Within r²SCAN, harmonic, at constant volume, orthorhombic NaTaO3 [Pnma] (element: Na) is found to have a r2SCAN harmonic phonon heat capacity at 298 K of 99.5 J/(mol K).
Within r²SCAN, harmonic, at constant volume, ordered Ta0.5Nb0.5O2 [I4_1, #80] is found to have a r2SCAN harmonic phonon heat capacity at 298 K of 57.0 J/(mol K).
Within r²SCAN, harmonic, at constant volume, GeMgNi [Pnma, #62] is found to have a r2SCAN harmonic phonon heat capacity at 298 K of 69.6 J/(mol K).
Within r²SCAN, harmonic, at constant volume, Au10SrZn2 [Fmmm, #69] is found to have a r2SCAN harmonic phonon heat capacity at 298 K of 318 J/(mol K).
Within r²SCAN, harmonic, at constant volume, Hf2Pd3Zn [P4mm, #99] is found to have a r2SCAN harmonic phonon heat capacity at 298 K of 144.6 J/(mol K).
Within r²SCAN, harmonic, at constant volume, calcite-type AlBO3 [R-3c] is found to have a r2SCAN harmonic phonon heat capacity at 298 K of 69.0 J/(mol K).
BaNb2O4 [Pbcm, #57] was studied in r²SCAN, harmonic, at constant volume, where its r2SCAN harmonic phonon heat capacity at 298 K equals 134.4 J/(mol K).
Sc9Mo11Ge4Si12 [Pm] (element: Ge) was studied in r²SCAN, harmonic, at constant volume, where its r2SCAN harmonic phonon heat capacity at 298 K equals 788 J/(mol K).
Within r²SCAN, harmonic, at constant volume, In5S7 [C2/m, #12] is found to have a r2SCAN harmonic phonon heat capacity at 298 K of 280 J/(mol K).
Mo2Si [I4/mcm] was studied in r²SCAN, harmonic, at constant volume, where its r2SCAN harmonic phonon heat capacity at 298 K equals 65.4 J/(mol K).
Within r²SCAN+rVV10, harmonic, at constant volume, antifluorite K2S is found to have a r2SCAN harmonic phonon heat capacity at 298 K of 72.0 J/(mol K). As measured, it has a heat capacity of 18.193 cal/(mol K) (298 K).
Ge [P4_32_12, #96] was studied in r²SCAN, harmonic, at constant volume, where its r2SCAN harmonic phonon heat capacity at 298 K equals 23.3 J/(mol K). Experimentally, Ge (diamond, Fd-3m) has a heat capacity of 22.5 J/(mol K) (273 to 373 K).
Within r²SCAN, harmonic, at constant volume, Pd3Ti2 [Cmcm, #63] is found to have a r2SCAN harmonic phonon heat capacity at 298 K of 118.5 J/(mol K).
Ga2O2Sc5 [Imma, #74] was studied in r²SCAN, harmonic, at constant volume, where its r2SCAN harmonic phonon heat capacity at 298 K equals 197.1 J/(mol K).
Within r²SCAN, harmonic, at constant volume, HfSiV [P4/nmm, #129] is found to have a r2SCAN harmonic phonon heat capacity at 298 K of 65.7 J/(mol K).
Within r²SCAN, harmonic, at constant volume, NZr [P6_3/mmc, #194] is found to have a r2SCAN harmonic phonon heat capacity at 298 K of 38.4 J/(mol K). Experimentally, NZr (Fm-3m) has a heat capacity of 40.27 J/(mol K) (298 K).
N6Ta3Y [P2_1/m, #11] was studied in r²SCAN+rVV10, harmonic, at constant volume, where its r2SCAN harmonic phonon heat capacity at 298 K equals 182 J/(mol K).
SnSbSe3 [R3m] was studied in r²SCAN+rVV10, harmonic, at constant volume, where its r2SCAN harmonic phonon heat capacity at 298 K equals 121.5 J/(mol K).
EuGe4In2Ir4 [I-42m, #121] was studied in r²SCAN, harmonic, at constant volume, where its r2SCAN harmonic phonon heat capacity at 298 K equals 261 J/(mol K).
Within r²SCAN+rVV10, harmonic, at constant volume, Ga4Sb3As [P-43m] is found to have a r2SCAN harmonic phonon heat capacity at 298 K of 188.8 J/(mol K).
LuZn11 [Pm-3m, #221] was studied in r²SCAN, harmonic, at constant volume, where its r2SCAN harmonic phonon heat capacity at 298 K equals 287 J/(mol K).
Within r²SCAN+rVV10, harmonic, at constant volume, HgSnS3 [Cmc21] is found to have a r2SCAN harmonic phonon heat capacity at 298 K of 115.0 J/(mol K).
FeMn6N2Zn [P4/mmm, #123] was studied in r²SCAN, harmonic, at constant volume, where its r2SCAN harmonic phonon heat capacity at 298 K equals 212 J/(mol K).
stannite Cu2CdSiTe4 [I-42m] was studied in r²SCAN+rVV10, harmonic, at constant volume, where its r2SCAN harmonic phonon heat capacity at 298 K equals 189.6 J/(mol K).
Within r²SCAN+rVV10, harmonic, at constant volume, PbPtTe [P2_13, #198] is found to have a r2SCAN harmonic phonon heat capacity at 298 K of 72.9 J/(mol K).
D022 Al3Hf was studied in r²SCAN, harmonic, at constant volume, where its r2SCAN harmonic phonon heat capacity at 298 K equals 89.2 J/(mol K).
HfPtSn [F-43m] (element: Pt) was studied in r²SCAN+rVV10, harmonic, at constant volume, where its r2SCAN harmonic phonon heat capacity at 298 K equals 72.0 J/(mol K).
LiN3Ti2 [Immm, #71] was studied in r²SCAN, harmonic, at constant volume, where its r2SCAN harmonic phonon heat capacity at 298 K equals 107.4 J/(mol K).
TaNbSe [P4/nmm] was studied in r²SCAN+rVV10, harmonic, at constant volume, where its r2SCAN harmonic phonon heat capacity at 298 K equals 70.8 J/(mol K).
Within r²SCAN, harmonic, at constant volume, Ru2SiV [Fm-3m, #225] is found to have a r2SCAN harmonic phonon heat capacity at 298 K of 89.2 J/(mol K).
SnTe2 [P-3m1, #164] was studied in r²SCAN+rVV10, harmonic, at constant volume (remark: relaxed again to a c axis 15% longer than its try's), where its r2SCAN harmonic phonon heat capacity at 298 K equals 73.2 J/(mol K).
PdSn2 [F-43m, #216] was studied in r²SCAN, harmonic, at constant volume, where its r2SCAN harmonic phonon heat capacity at 298 K equals 73.2 J/(mol K).